DFT results

compound & space group & method & result \\
\hline
NaCuFe₂Se₃S & Cm, #8 & r2SCAN & unit cell volume (Z = 2) 383.4 Å³ \\
Y₃SeS₂ & P-3m1, #164 & HSE06 & cell volume 130.5 Å³; number of atoms in the cell 6 \\
InNbMoO₇ & P-3, #147 & r²SCAN+rVV10 & unit-cell volume 276.4 Å³; number of atoms in the cell 20 \\
CaTaNb2O6 & Amm2 & MACE-MPA-0 (machine-learned potential) & unit-cell volume (Z = 2) 254.8 Å³ \\
rock-salt InP & Fm-3m & PBEsol & cell volume (8 atoms) 162.6 Å³; volume per atom 20.33 Å³ \\
NiGeWO₆ & Pnc2, #30 & r²SCAN+U & volume of the conventional unit cell 364.0 Å³; number of atoms in the cell 36 \\
W₃SeS & Cmcm, #63 & r²SCAN+rVV10 & conventional cell volume 347.4 Å³; number of atoms in the cell 20; volume per atom 17.37 Å³ \\
CsTl2VO4 & P21/m & r²SCAN+rVV10 & unit-cell volume (16 atoms) 330.2 Å³ \\
B-tantala & - & r2SCAN & volume of the unit cell (28 atoms) 335.2 Å³ \\
Ni3Sn-type lanthanum trialuminide & P6₃/mmc, #194 & r2SCAN & cell volume 179.7 Å³; number of formula units Z 2 \\
La₂NiGa₁₀ & I4/mmm, #139 & r2SCAN & volume of the conventional unit cell (26 atoms) 490.9 Å³ \\
K₃SO₂ & P3, #143 & SevenNet-l3i5 (machine-learned potential) & conventional cell volume 280.1 Å³; number of formula units Z 2 \\
Zr₂AlN₃ & I4/mmm, #139 & PBE & unit cell volume 134.9 Å³; number of formula units Z 2 \\
Rb₂AgVSe₄ & Fddd, #70 & PBE & cell volume V 2097 Å³; number of atoms in the cell 64 \\
NbW₃ & Immm, #71 & r2SCAN & unit cell volume (8 atoms) 130.5 Å³ \\
HfTaO₄ & P4/mmm, #123 & PBEsol & unit-cell volume 62.05 Å³; number of formula units Z 1 \\
Ti₃Co₄Cu & P4/mmm, #123 & r2SCAN & conventional cell volume (8 atoms) 101.8 Å³ \\
Cs₂KLa₃Te₅Se & P1, #1 & PBEsol & volume of the unit cell (12 atoms) 474.3 Å³; volume per atom 39.53 Å³ \\
Mn2Ru4GaGe & R-3m & r2SCAN & volume of the unit cell (hexagonal axes) 318.2 Å³; number of formula units Z 3 \\
MoIrCo₅Al & Amm2, #38 & MACE-MPA-0 (machine-learned potential) & unit-cell volume (16 atoms) 193.2 Å³ \\
Ti₂CoSi₂ & P4/mbm, #127 & HSE12+SOC & cell volume (10 atoms) 133.2 Å³ \\
LiY2C3O9F & P-6m2 & vdW-DF2 & volume of the conventional unit cell (16 atoms) 177.3 Å³ \\
BiAl₄₀N₃₉ & Cm, #8 & r2SCAN & unit cell volume 1718 Å³; number of atoms in the cell 160 \\
SnSi₃ & Pmmn, #59 & GFN1-xTB (tight binding) & unit cell volume 193.2 Å³; number of formula units Z 2 \\
tetradymite (Bi₁₄Te₁₃S₈) & - & r²SCAN+rVV10 & cell volume (hexagonal axes) 3337 Å³; number of formula units Z 3 \\
NbFe₂Pd₉ & P4/mmm, #123 & r2SCAN & unit cell volume (12 atoms) 176.6 Å³ \\
HfAsPS₂ & R3m, #160 & r²SCAN+rVV10 & cell volume (hexagonal axes, 15 atoms) 348.9 Å³ \\
Te₇O₆F₃₀ & R-3, #148 & r²SCAN+rVV10 & cell volume V (hexagonal axes, 129 atoms) 1698 Å³ \\
GeSi2O6 & C222 & PBE+D3(BJ) & unit cell volume (18 atoms) 264.5 Å³; volume per atom 14.70 Å³ \\
AuTaO₄ & Imma, #74 & r2SCAN & cell volume V (24 atoms) 355.7 Å³ \\
Mn3FeAl4 & P4/mmm & r2SCAN & unit cell volume 108.9 Å³; number of formula units Z 1; volume per atom 13.61 Å³ \\
PbPtBr6 & C2/c & r²SCAN+rVV10 & unit-cell volume 947.5 Å³; number of atoms in the cell 32 \\